Computed values

Rb2Li2P2Se6 (C2/m) was studied in r2SCAN+rVV10, where its hole mass along the b-axis equals 0.52 mₑ, its hole effective mass at 8 degrees from the crystallographic a direction equals 1.2 mₑ and its m* of holes at 8° from the normal to (001) equals 3.6 mₑ. Within r2SCAN+rVV10, Ra3SrPo4 (Cmmm) is found to have a hole mass along the b-axis of 0.65 mₑ, a hole effective mass along c of 0.67 mₑ and a hole eff. mass (a direction) of 0.69 mₑ. SnP4O12 (C2/c) was studied in r²SCAN, where its hole effective mass along c equals 4.4 mₑ, its hole mass along the b-axis equals 30 mₑ and its effective mass of holes normal to the (100) plane equals 47 mₑ. Within r2SCAN+rVV10, tellurium trioxide (C2/m) is found to have a m* of holes at 32° from the normal to (001) of 2.1 mₑ, a hole mass along the b-axis of 5.2 mₑ and a hole effective mass at 32 degrees from the crystallographic a direction of 9.3 mₑ. Within r2SCAN+rVV10, KTl3U2Te6 (C2/m) is found to have a hole mass along the b-axis of 0.90 mₑ, a hole mass 3° off the c-axis of 4.6 mₑ and a hole effective mass at 3° from the a* axis of 37 mₑ. Within r²SCAN, TlInF6 (P-31c) is found to have an effective mass of holes in the a–b plane of 4.9 mₑ and a hole effective mass along c of 3.0 mₑ. Within r²SCAN, GdTa3O9 (C2/m) is found to have an effective mass of holes in a direction inclined at 3° to [101] of 0.75 mₑ, a hole mass along the b-axis of 4.5 mₑ and a hole mass 27° off the c-axis of 6.2 mₑ. Within r2SCAN+U, Ca3Fe2W2O12 (R3m) is found to have an effective mass of holes in the a–b plane of 1.7 mₑ and a hole effective mass along c of 2.8 mₑ. Within r2SCAN+rVV10, Tl2ZrBr4Cl2 (C2/m) is found to have a hole effective mass along c of 0.80 mₑ, a hole mass along the b-axis of 1.1 mₑ and an effective mass of holes normal to the (100) plane of 3.1 mₑ. Within r²SCAN, Li6Ti2O7 (P-1) is found to have a hole mass 4° off the c-axis of 1.3 mₑ, an effective mass of holes in a direction inclined at 15° to [110] of 2.8 mₑ and an effective mass of holes in a direction inclined at 17° to [1−10] of 4.6 mₑ. V3SeBr7 (Cm) was studied in r2SCAN+U+rVV10, where its hole mass 15° off the c-axis equals 2.4 mₑ, its hole effective mass at 15° from the a* axis equals 4.1 mₑ and its hole mass along the b-axis equals 28 mₑ. Within r2SCAN+rVV10, LiInThCl6 (P-31c) is found to have an effective mass of holes in the a–b plane of 1.4 mₑ and a hole effective mass along c of 0.75 mₑ.